Computed values

Compound & Space group & Functional & Result \\
\hline
SrLa$_2$AlN & P4/mmm, tetragonal & optB86b-vdW & volume of the unit cell (5 atoms) 132.9 Å³ \\
SrLaMgNbO$_6$ & I$\bar{4}$, tetragonal & r2SCAN & cell volume V 252.2 Å³; number of formula units Z 2; volume per atom 12.61 Å³ \\
Nb$_5$WSn$_2$ & P$\bar{4}$m2, tetragonal & PET-OMAD-S (machine-learned potential) & volume of the unit cell (8 atoms) 142.9 Å³; volume per atom 17.86 Å³ \\
FeCoPd & I4mm, tetragonal & PBE & conventional cell volume 77.86 Å³; number of atoms in the cell 6 \\
SrZrPd$_2$Bi$_2$ & R3m, rhombohedral & LAK & unit cell volume (hexagonal axes, Z = 3) 491.6 Å³ \\
ordered CuInS$_{0.5}$Te$_{1.5}$ & C2, monoclinic & PBEsol & unit cell volume 433.6 Å³; number of atoms in the cell 16 \\
Zr$_2$N$_2$O & I4/mmm, tetragonal & SevenNet-l3i5 (machine-learned potential) & cell volume V 183.1 Å³; number of atoms in the cell 10; volume per atom 18.31 Å³ \\
CdHgS$_2$ & R3m, rhombohedral & PBEsol & cell volume (hexagonal axes) 301.2 Å³; number of formula units Z 3 \\
VMo$_2$NbS$_8$ & P2/m, monoclinic & PBEsol & unit cell volume (12 atoms) 198.7 Å³ \\
LaO(O$_2$) & Cmcm, orthorhombic & r2SCAN & cell volume 215.4 Å³; number of atoms in the cell 16 \\
Na$_5$ScHf$_2$S$_8$ & C2/m, monoclinic & HSE06 & unit cell volume (32 atoms) 656.0 Å³ \\
Nb6MnAl & Pm-3 & r2SCAN & cell volume (Z = 1) 134.2 Å³ \\
CoIr$_2$ & P6$_3$/mmc, hexagonal & r2SCAN & unit cell volume (6 atoms) 79.74 Å³ \\
ordered Hf$_{0.5}$Zr$_{1.5}$Pd & P4mm, tetragonal & HSE06 & volume of the unit cell 119.3 Å³; number of atoms in the cell 6 \\
CaCuZn & Imma, orthorhombic & PET-OMAD-S (machine-learned potential) & volume of the conventional unit cell 214.1 Å³; number of atoms in the cell 12; volume per atom 17.84 Å³ \\
ScRuCd2 & Fm-3m & PBEsol & volume of the unit cell 282.9 Å³; number of atoms in the cell 16 \\